Formula & Symmetry & Method & Remark & Result \\
\hline
Na$_2$ZrGe$_2$O$_7$ & #2 & DFT (r2SCAN) & - & cell volume V (24 atoms) 322.6 Å³; volume per atom 13.44 Å³ \\
ZnGa$_2$Se$_4$ & #111 & PET-OMAD-S (machine-learned potential) & - & unit cell volume (Z = 1) 163.8 Å³ \\
V$_3$Cu$_4$ & #139 & DFT (r2SCAN) & - & cell volume (Z = 2) 174.9 Å³ \\
Mg$_2$Cd$_3$O$_5$ & #44 & MACE-MPA-0 (machine-learned potential) & - & cell volume V (20 atoms) 297.4 Å³ \\
Ni2AuIn4 & R-3m & vdW-DF3-opt2 & - & unit cell volume (hexagonal axes) 415.6 Å³; number of formula units Z 3 \\
MoTaS$_4$ & #187 & PBE+D3(BJ) & - & conventional cell volume (6 atoms) 108.2 Å³ \\
MnB$_2$ & #191 & DFT (PBEsol) & not the ground state & unit cell volume 22.00 Å³; number of atoms in the cell 3; volume per atom 7.333 Å³ \\
MgAgZn$_2$ & #225 & DFT (PBEsol) & - & volume of the conventional unit cell (16 atoms) 251.6 Å³ \\
LaHg$_3$Si & #42 & SOGGA & - & volume of the conventional unit cell (20 atoms) 450.6 Å³ \\
In$_4$NSb$_3$ & #160 & PET-OMat-S (machine-learned potential) & - & unit cell volume (hexagonal axes, Z = 3) 749.4 Å³; volume per atom 31.23 Å³ \\
Nb$_5$MoN$_3$ & #8 & DFT (r2SCAN) & - & volume of the conventional unit cell (18 atoms) 238.5 Å³ \\
Er$_2$RhIr & #123 & DFT (r2SCAN) & - & unit cell volume (Z = 1) 76.48 Å³ \\